First-principles data

Compound	Symmetry	Case	Theory	Longest C–X distance (X = first-shell neighbor) [Å]	ε_zz (z normal to the (001) plane) [%]
C8H7BrO2	P-1	(001) in-plane biaxial strain of -2%	r2SCAN+D3(BJ)	1.466	2.029